At the DFT (r2SCAN) level, Ag4 Al1 Zn15 (P4/mmm) shows a plasma frequency of 7.89 eV, a rms Fermi velocity of 10.9 ×10⁵ m/s, a resistivity times mean free path of 9.57 ×10⁻¹⁶ Ω m², a lowest plasma frequency of 6.91 eV, a highest plasma frequency of 8.34 eV and a resistivity times mean free path along best axis of 8.61 ×10⁻¹⁶ Ω m².
At the DFT (r2SCAN) level, Pt2InSn2 (P63/mmc) shows a plasma frequency of 5.71 eV, a rms Fermi velocity of 8.94 ×10⁵ m/s, a resistivity times mean free path of 14.1 ×10⁻¹⁶ Ω m², a lowest plasma frequency of 4.24 eV, a highest plasma frequency of 6.32 eV and a resistivity times mean free path along best axis of 11.6 ×10⁻¹⁶ Ω m².
At the DFT (r2SCAN) level, Ga1 Ir1 Pd1 Sn1 Sr1 (P4/nmm) shows a plasma frequency of 4.20 eV, a rms Fermi velocity of 5.13 ×10⁵ m/s, a resistivity times mean free path of 15.0 ×10⁻¹⁶ Ω m², a lowest plasma frequency of 3.45 eV, a highest plasma frequency of 4.53 eV and a resistivity times mean free path along best axis of 12.8 ×10⁻¹⁶ Ω m².
According to DFT (r2SCAN), Ni2 Pd1 (Fd-3m) has a plasma frequency of 4.74 eV, a rms Fermi velocity of 2.89 ×10⁵ m/s, a resistivity times mean free path of 9.02 ×10⁻¹⁶ Ω m² and a spin polarisation of current of 36 %.
At the DFT (r2SCAN) level, Ga1 Ir2 Mg1 Sr2 (Ibam) shows a plasma frequency of 2.75 eV, a rms Fermi velocity of 5.27 ×10⁵ m/s, a resistivity times mean free path of 38.3 ×10⁻¹⁶ Ω m², a lowest plasma frequency of 1.52 eV, a highest plasma frequency of 3.38 eV and a resistivity times mean free path along best axis of 27.1 ×10⁻¹⁶ Ω m².
According to DFT (r2SCAN), Al3 Ni4 Si1 (P4/mmm) has a plasma frequency of 6.29 eV, a rms Fermi velocity of 7.17 ×10⁵ m/s, a resistivity times mean free path of 9.12 ×10⁻¹⁶ Ω m², a lowest plasma frequency of 5.71 eV, a highest plasma frequency of 6.56 eV and a resistivity times mean free path along best axis of 8.41 ×10⁻¹⁶ Ω m².
According to DFT (r2SCAN), Pd1 Pt3 Sr2 Zn4 (P-4m2) has a plasma frequency of 3.85 eV, a rms Fermi velocity of 6.07 ×10⁵ m/s, a resistivity times mean free path of 22.8 ×10⁻¹⁶ Ω m², a lowest plasma frequency of 3.02 eV, a highest plasma frequency of 4.20 eV and a resistivity times mean free path along best axis of 19.1 ×10⁻¹⁶ Ω m².
According to DFT (r2SCAN), La2 Mg1 P3 Pd4 (P-4m2) has a plasma frequency of 2.85 eV, a rms Fermi velocity of 3.47 ×10⁵ m/s, a resistivity times mean free path of 23.3 ×10⁻¹⁶ Ω m², a lowest plasma frequency of 2.46 eV, a highest plasma frequency of 3.02 eV and a resistivity times mean free path along best axis of 20.9 ×10⁻¹⁶ Ω m².
According to DFT (r2SCAN), Zr3Rh2Cu (P4/mmm) has a plasma frequency of 4.36 eV, a rms Fermi velocity of 4.03 ×10⁵ m/s, a resistivity times mean free path of 11.7 ×10⁻¹⁶ Ω m², a lowest plasma frequency of 2.36 eV, a highest plasma frequency of 5.07 eV and a resistivity times mean free path along best axis of 8.61 ×10⁻¹⁶ Ω m².
According to DFT (r2SCAN), Au2 Y1 Zn2 (I4/mmm) has a plasma frequency of 6.49 eV, a rms Fermi velocity of 8.57 ×10⁵ m/s, a resistivity times mean free path of 10.4 ×10⁻¹⁶ Ω m², a lowest plasma frequency of 5.95 eV, a highest plasma frequency of 6.74 eV and a resistivity times mean free path along best axis of 9.71 ×10⁻¹⁶ Ω m².
At the DFT (r2SCAN) level, ordered LaNi2Sn1.5Ge0.5 (P-4m2) shows a plasma frequency of 4.23 eV, a rms Fermi velocity of 4.55 ×10⁵ m/s, a resistivity times mean free path of 13.0 ×10⁻¹⁶ Ω m², a lowest plasma frequency of 3.30 eV, a highest plasma frequency of 4.63 eV and a resistivity times mean free path along best axis of 10.9 ×10⁻¹⁶ Ω m².